First-principles data

Task: estimate the DFT-r2SCAN result for Ba7Au5 (C2/m).
Answer: resistivity times mean free path along worst axis 54.7 ×10⁻¹⁶ Ω m²

Q: What does DFT-r2SCAN give for tetragonal BaPd4Sn2 (No. 140)?
A: The resistivity times mean free path along worst axis is 20.6 ×10⁻¹⁶ Ω m².

Q: What does DFT-r2SCAN give for Pd6In2P (P-62m)?
A: The resistivity times mean free path along worst axis is 18.4 ×10⁻¹⁶ Ω m².

Task: estimate the r2SCAN+rVV10 result for rhombohedral PtRhTe3 (No. 166).
Answer: resistivity times mean free path along worst axis 31.7 ×10⁻¹⁶ Ω m²

Task: estimate the DFT-r2SCAN result for LaCu3Zn2 (Cmmm).
Answer: resistivity times mean free path along worst axis 15.1 ×10⁻¹⁶ Ω m²

Task: estimate the DFT-r2SCAN result for hexagonal AuMnZn (No. 189).
Answer: resistivity times mean free path along worst axis 16.2 ×10⁻¹⁶ Ω m² and spin polarisation of current 51 %

Task: estimate the DFT-r2SCAN result for CaLaPt2 (Amm2).
Answer: resistivity times mean free path along worst axis 20.8 ×10⁻¹⁶ Ω m²

Q: What does DFT-r2SCAN give for tetragonal Al4AuGa3La2 (No. 115)?
A: The resistivity times mean free path along worst axis is 84.1 ×10⁻¹⁶ Ω m².

Task: estimate the DFT-r2SCAN result for tetragonal CoGdOsSi2 (No. 119).
Answer: resistivity times mean free path along worst axis 21.9 ×10⁻¹⁶ Ω m²

Q: What does DFT-r2SCAN give for orthorhombic CuNi2Pt2 (No. 71)?
A: The resistivity times mean free path along worst axis is 12.2 ×10⁻¹⁶ Ω m² and the spin polarisation of current is 54 %.

Q: What does r2SCAN+rVV10 give for trigonal Bi6Pd2Pt (No. 162)?
A: The resistivity times mean free path along worst axis is 18.3 ×10⁻¹⁶ Ω m².

Q: What does DFT-r2SCAN give for orthorhombic Au10BiZn2 (No. 69)?
A: The resistivity times mean free path along worst axis is 18.7 ×10⁻¹⁶ Ω m².